First-principles data

MoFeRhPt in I-4m2
functional: r²SCAN
elastic tensor component C11: 339 GPa
elastic tensor component C12: 216 GPa
elastic tensor component C13: 185 GPa
elastic tensor component C33: 415 GPa
elastic tensor component C44: 153 GPa
elastic tensor component C66: 217 GPa

Al2RuCu in P4/mmm, #123, 3/3 superlattice
functional: GGA-PBEsol
heat of formation: -0.44 eV/atom

SnZnSe2 in P63mc, sheet, 1 layer
functional: HISS
remark: doubtful
surface electron affinity: 5.00 eV

Al2Cu4ZrSr in P-6m2, #187
functional: r²SCAN
shear modulus G: 43.0 GPa
modulus of elasticity in tension: 109 GPa
Poisson's ratio: 0.26
mass density: 5.66 g/cm3
incompressibility K: 72.5 GPa
universal anisotropy: 0.65